Simulation summary

DFT (r2SCAN) gives tetragonal NaCuH$_{2}$ (space group I-42d) a unit cell volume (16 atoms) of 169.6 Å³. GFN1-xTB (tight binding) predicts that wurtzite GaP (space group P6$_{3}$mc) has a volume of the conventional unit cell of 90.19 Å³ and a number of atoms in the cell of 4. DFT (r2SCAN) gives cubic NiFe (space group Pm-3m) a unit cell volume of 22.97 Å³, a number of formula units Z of 1 and a volume per atom of 11.48 Å³. DFT (PBEsol) gives tetragonal VW$_{7}$ (space group P4/mmm) a unit cell volume (8 atoms) of 122.8 Å³. hybrid DFT (HSE06) gives monoclinic Gd$_{2}$La$_{2}$ON$_{3}$ (space group Pm) a cell volume of 132.0 Å³, a number of formula units Z of 1 and a volume per atom of 16.50 Å³. vdW-DF-cx gives orthorhombic SrO$_{4}$I$_{2}$ (space group Ccce) (remark: doubtful: it relaxed to a cell whose proportions differ from the given one's by over 8%) a unit cell volume of 524.0 Å³ and a number of atoms in the cell of 28. DFT (r2SCAN) predicts that TiZnGa2 (space group Pmma) has a conventional cell volume of 118.8 Å³, a number of formula units Z of 2 and a volume per atom of 14.85 Å³. DFT (PBE) gives monoclinic PtCo$_{3}$GeSi$_{3}$ (space group Pm) a cell volume V (8 atoms) of 104.1 Å³ and a volume per atom of 13.01 Å³. SevenNet-0 (machine-learned potential) gives monoclinic SnPbTeSe (space group Cm) (remark: doubtful) a cell volume V of 503.9 Å³ and a number of formula units Z of 4. DFT (r2SCAN) predicts that orthorhombic CaCuO$_{3}$ (space group Pnma) has a volume of the conventional unit cell (Z = 4) of 209.2 Å³. PW91 predicts that rhombohedral ordered In$_{0.4}$Ga$_{0.6}$P (space group R3m) has a cell volume V (hexagonal axes, 30 atoms) of 702.6 Å³. vdW-DF-C09 gives triclinic IBrCl$_{2}$ (space group P-1) a unit cell volume (Z = 2) of 235.0 Å³.